Computed values

At the DFT (r2SCAN) level, double perovskite Ba2InTaO6 shows a unit cell volume (40 atoms) of 573.2 Å³ and a volume per atom of 14.33 Å³.
According to DFT (PBE), Hf2S in #194 has a unit cell volume (Z = 2) of 117.2 Å³ and a volume per atom of 19.54 Å³.
According to hybrid DFT (HSE06), Hf2Pd2LiAg in #38 has a unit cell volume (Z = 2) of 207.5 Å³.
At the r2SCAN+rVV10 level, pyrochlore Bi2Sn2O7 shows a unit cell volume (Z = 8) of 1192 Å³.
According to DFT (PBEsol), L12 SnNi3 has a unit cell volume (4 atoms) of 49.74 Å³.
At the DFT (PBEsol) level, Li3N in P6/mmm shows a unit cell volume of 43.42 Å³ and a number of atoms in the cell of 4.
According to r2SCAN+rVV10, RuTeS in #4 has a unit cell volume of 334.3 Å³ and a number of formula units Z of 6.
According to DFT (r2SCAN), Na3Ti4O9 in #12 has a unit cell volume of 347.5 Å³ and a number of atoms in the cell of 32.
At the DFT (r2SCAN) level, GeSe2 in #122 shows a unit cell volume (Z = 4) of 338.4 Å³.
At the r2SCAN+rVV10 level, CsCaZnCl5 in #2 shows a unit cell volume (16 atoms) of 446.2 Å³.
At the DFT (PBE) level, TiIn in #166 shows a unit cell volume (hexagonal axes) of 120.6 Å³, a number of formula units Z of 3 and a volume per atom of 20.11 Å³.
According to DFT (r2SCAN), GaAlPAs in #25 has a unit cell volume of 86.25 Å³ and a number of formula units Z of 1.
At the r2SCAN+D3(BJ) level, TiSe3 in #63 shows a unit cell volume of 349.4 Å³ and a number of formula units Z of 4.
According to DFT (r2SCAN), TaWReC2N in #38 has a unit cell volume (Z = 2) of 124.6 Å³.
According to SevenNet-0+D3(BJ) (machine-learned potential), Sc2BiSbSe6 in #8 has a unit cell volume (20 atoms) of 506.3 Å³ and a volume per atom of 25.31 Å³.
According to r2SCAN+D4, LiGeI3 in #160 has a unit cell volume (hexagonal axes) of 511.8 Å³ and a number of atoms in the cell of 15.
According to DFT (r2SCAN), Ga4AlSbAs4 in #8 has a unit cell volume of 478.2 Å³, a number of formula units Z of 2 and a volume per atom of 23.91 Å³.
At the DFT (r2SCAN) level, BaCa2P2 in #164 shows a unit cell volume of 154.5 Å³, a number of formula units Z of 1 and a volume per atom of 30.90 Å³.
According to DFT-LDA, K2AgInCl6 in #225 has a unit cell volume of 1047 Å³ and a number of atoms in the cell of 40.
According to DFT (r2SCAN), Cu4TiS4 in I-42m has a unit cell volume (Z = 2) of 309.2 Å³ and a volume per atom of 17.18 Å³.
At the DFT (r2SCAN) level, SnSbTe in #164 shows a unit cell volume (Z = 2) of 187.1 Å³.
According to SG4, ZnTiTa in #129 has a unit cell volume of 97.06 Å³, a number of atoms in the cell of 6 and a volume per atom of 16.18 Å³.
At the PET-OMAD-S (machine-learned potential) level, Ti2PtPd3 in Pmm2 shows a unit cell volume of 88.69 Å³, a number of atoms in the cell of 6 and a volume per atom of 14.78 Å³.
According to DFT (PBEsol), MnFePtCo in P4mm has a unit cell volume of 50.71 Å³ and a number of formula units Z of 1.